DFT results

Calculations on tetragonal Cd<sub>4</sub>CBr<sub>4</sub> (space group I4/mmm) with SevenNet-l3i5 (machine-learned potential) yield a unit cell volume of 410.2 Å³ and a number of formula units Z of 2.